Calculated properties

formula	symmetry	functional	result
Li3PSe4	I-42m	optPBE-vdW	cell volume 375.9 Å³; number of atoms in the cell 16
Ba4ZnSi3	Pmm2	r²SCAN	cell volume (8 atoms) 265.9 Å³
HfMoS4	P-6m2	r2SCAN+D3(BJ)	cell volume 119.3 Å³; number of atoms in the cell 6; volume per atom 19.89 Å³
YAlCO	P6_3mc	HSE	cell volume 106.3 Å³; number of formula units Z 2
TiIrBr6	C2	DFT-LDA	cell volume (16 atoms) 393.8 Å³
CsAg5Bi2	P3m1	HSE03	cell volume 234.2 Å³; number of formula units Z 1
ordered Mo0.375W0.625	I-4m2	GGA-PBEsol	cell volume 248.9 Å³; number of atoms in the cell 16
Ba2YInSe5	Cmc2_1	r2SCAN+rVV10	cell volume 1073 Å³; number of atoms in the cell 36
Rb2Pd3Se4	Fddd	GGA-PBEsol	cell volume (72 atoms) 1892 Å³
PbMgSSe	R-3m	SevenNet-0 (machine-learned potential)	cell volume (hexagonal axes, 24 atoms) 568.3 Å³; volume per atom 23.68 Å³
Ba4BiSbO8	Cmmm	r²SCAN	cell volume (28 atoms) 495.5 Å³; volume per atom 17.70 Å³
NaLaTa2O6	P4/mmm	GGA-PBEsol	cell volume (10 atoms) 127.8 Å³